UFe2Zn20 (Fd-3m) by r²SCAN => unit-cell volume 2723 Å³, number of atoms in the cell 184
Pb3Zn3S4Te2 (P3m1) by PET-OMat-S (machine-learned potential) => conventional cell volume (12 atoms) 355.0 Å³
rhombohedral Ni2 Te3 (R3̄c) by r²SCAN => cell volume V (hexagonal axes, Z = 6) 647.4 Å³
SnGe3Br8 (P-6m2) by rev-vdW-DF2 => volume of the unit cell 392.9 Å³, number of atoms in the cell 12, volume per atom 32.74 Å³
UAl3 (Pm-3m) by BLYP => conventional cell volume 82.24 Å³, number of formula units Z 1, volume per atom 20.56 Å³
monoclinic Co1 Cr1 Pt1 Ta1 (P2/m) by PBEsol => volume of the conventional unit cell 53.23 Å³, number of formula units Z 1, volume per atom 13.31 Å³
cubic Hg1 Li2 Sn1 (F4̄3m) by r²SCAN => cell volume V (Z = 4) 309.0 Å³
tetragonal Co3 Fe2 Mn1 (P4/mmm) by PET-OMat-S (machine-learned potential) => cell volume (6 atoms) 65.85 Å³, volume per atom 10.97 Å³
YPt2Ge2 (P4/nmm) by r²SCAN => unit cell volume (10 atoms) 184.5 Å³
tetragonal Nb2 Rh1 Se2 Ta4 (I4/mmm) by rev-vdW-DF2 => cell volume V (Z = 2) 328.3 Å³
tetragonal In2 Sc1 Zn1 (P4/mmm) by HSE06 => volume of the conventional unit cell (Z = 1) 82.08 Å³
monoclinic Cu1 O3 Zr1 (P2₁) by r²SCAN => unit cell volume 450.0 Å³, number of atoms in the cell 40